Computed values

Task: estimate the HSE06 hybrid DFT result for RbZn4As2P [P4/mmm].
Answer: calculated bandgap 0.6 eV

Task: estimate the DD-r2SCANH with spin-orbit coupling result for La3GaSe6 [Cmc21].
Answer: calculated bandgap 2.9 eV

Q: What does HSE06 hybrid DFT give for C16H15BrN2O [P-1]?
A: The calculated bandgap is 3.6 eV.

Q: What does r2SCAN meta-GGA give for Mg2Y3Sn [P-3m1] (+2.4% biaxial strain in the (0001) plane, other dimensions held)?
A: The calculated bandgap is 0.0 eV.

Task: estimate the HSE06 hybrid DFT result for Sc2Te3 [I41md].
Answer: calculated bandgap 2.4 eV

Q: What does HSE06 hybrid DFT give for Cs2HgBrCl3 [Immm]?
A: The calculated bandgap is 2.1 eV.

Task: estimate the SCAN result for CdSn5Te6 [C2/m] (+3% biaxial strain in the (001) plane).
Answer: calculated bandgap 0.0 eV

Task: estimate the DFT (PBEsol) result for Na5BrI4 [I4/mmm].
Answer: calculated bandgap 3.6 eV

Q: What does DFT (PBEsol) give for Cs2NiRhS4 [P2/c] (2 + 2 superlattice)?
A: The calculated bandgap is 0.0 eV.

Task: estimate the r2SCAN+rVV10 result for YMoN3 [Pna21].
Answer: calculated bandgap 1.5 eV

Q: What does HSE06 hybrid DFT give for Ba2RhN [P4/mmm]?
A: The calculated bandgap is 0.0 eV.

Task: estimate the HSE06 hybrid DFT result for HoGa3 [Pm-3m] (remark: 4f levels left out).
Answer: calculated bandgap 0.0 eV

Task: estimate the HSE06 hybrid DFT result for Rb6ScSe4 [P63mc].
Answer: calculated bandgap 0.0 eV

Q: What does r2SCAN+rVV10 give for C6H16Cl6HfN2S2 [P21/c]?
A: The calculated bandgap is 4.1 eV.

Q: What does HSE06 hybrid DFT give for ZrCoNiGa [F-43m]?
A: The calculated bandgap is 0.0 eV.

Task: estimate the HSE06 hybrid DFT result for CsPO2S [P-1].
Answer: calculated bandgap 5.6 eV